With DFT (r2SCAN), we obtain for a substitutional Be impurity at the Al site in amorphous O0.625Al0.25Hf0.125 (mean over sites) (remark: the same calculation in HSE06 failed its lab check; a learned potential made the glass) a (−1/0) acceptor level above the valence band of 0.32 eV.
Calculations on rhombohedral NaTe (R3m, no. 160) with GW (G0W0@HSE06) yield a theoretical smallest direct gap of 1.752 eV.
With DFT (r2SCAN), we obtain for orthorhombic AgLaSi2 (Cmcm, no. 63) a bulk elastic modulus of 92 GPa.
Calculations on tetragonal CuTiSc (P4/nmm, no. 129) with DFT (r2SCAN) yield a CIE 1976 lightness of 81, a CIE 1976 a* coordinate of -2, a b* value of 12 and a chroma (C*_ab) of 13.